At the r2SCAN+U+rVV10 level, monoclinic K₃NaV₂Cl₉ (C2/m) shows a net moment of 0.00 μB/formula unit.
According to r2SCAN+D4, trigonal Bi₂Cu₃Te₃I₃ (P31m) has a net moment of 0.00 μB/formula unit.
At the r²SCAN level, orthorhombic Lu₇Pt₁₆Cu₇BeZn (Imm2) shows a net moment of 0.00 μB/formula unit.
According to GGA-PBE, fluorite-type ScH2 (Fm-3m) has a net moment of 0.00 μB/formula unit.
At the r2SCANh level, tetragonal Ra₂HgWO₆ (I4/m) shows a net moment of 0.00 μB/formula unit.
According to GGA-PBEsol, tetragonal DyCeFe₂Si₂ (P4mm) (remark: another spin order may be lower) has a net moment of 4.81 μB/formula unit.
At the r2SCAN+rVV10 level, triclinic InSe₃ (P1) shows a net moment of 0.00 μB/formula unit.
According to r²SCAN, pyrite-type RhSe₂ has a net moment of 0.00 μB/formula unit.
At the LDA level, trigonal NaBaVF₆ (P312) shows a net moment of 2.00 μB/formula unit.
According to r2SCAN+U, cubic AlNpF₆ (Fm3̄m) has a net moment of 4.0 μB/formula unit.
According to r²SCAN, monoclinic In₂MnZr₂S₆ (C2/m) (remark: other calculations of this phase find no net moment) has a net moment of 5.00 μB/formula unit.
At the GGA-PBE level, tetragonal RuFe₂Ni (P4/mmm) (remark: another spin order may be lower) shows a net moment of 6.80 μB/formula unit.
According to GGA-PBEsol, PdCuAuZn (Pmmm) has a net moment of 0.00 μB/formula unit.
According to r²SCAN, hexagonal ZrReGe (P6̄2m) has a net moment of 0.00 μB/formula unit.
According to GGA-PBEsol, V6Pt7 (R-3m) (remark: another spin order may be lower) has a net moment of 3.46 μB/formula unit.
According to r2SCAN+rVV10, BeNiI (P4/nmm) has a net moment of 0.00 μB/formula unit.
At the r²SCAN level, cubic PtFeNiAl (F4̄3m) (remark: another spin order may be lower) shows a net moment of 3.59 μB/formula unit.
At the LDA level, trigonal Ti₂SiCrC₄ (P3m1) (remark: another spin order may be lower) shows a net moment of 1.64 μB/formula unit.
According to GGA-PBEsol, tetragonal LaNi₂Ge₂ (I4/mmm) has a net moment of 0.00 μB/formula unit.
According to r²SCAN, orthorhombic Bi₂WO₆ (Pca2₁) has a net moment of 0.00 μB/formula unit.
According to r2SCAN+rVV10, trigonal GaC (P3̄m1) has a net moment of 0.00 μB/formula unit.
According to GGA-PBEsol, orthorhombic Sr₂Ta₂O₇ (Cmc2₁) has a net moment of 0.00 μB/formula unit.
According to r²SCAN, tetragonal Ni₃Pt₄Al (I4/mmm) has a net moment of 3.30 μB/formula unit.
According to r²SCAN, trigonal HgSi₃₂C₃₂ (P3̄m1) has a net moment of 0.00 μB/formula unit.
According to OFR2, Fe2CoGe (F-43m) has a net moment of 5.16 μB/formula unit.
According to PBEsol+SOC, trigonal Li₃GdSb₂ (P3̄m1) (remark: other calculations of this phase find no net moment) has a net moment of 6.93 μB/formula unit.
At the BEEF-vdW level, tetragonal MnFeIr₂Co₂In₂ (P4̄m2) (remark: another spin order may be lower) shows a net moment of 9.40 μB/formula unit.
At the r2SCAN+rVV10 level, corundum-type In₂O₃ shows a net moment of 0.00 μB/formula unit.
According to r²SCAN, orthorhombic CdAlSbS (Pna2₁) has a net moment of 0.00 μB/formula unit.
At the HSE06 level, monoclinic AgP₂VSe₆ (C2) shows a net moment of 2.0 μB/formula unit.
According to r²SCAN, triclinic CsRb₂Sc₂AlF₁₂ (P1̄) has a net moment of 0.00 μB/formula unit.
At the rSCAN level, CoPt2Al (R3m) (remark: another spin order may be lower) shows a net moment of 1.87 μB/formula unit.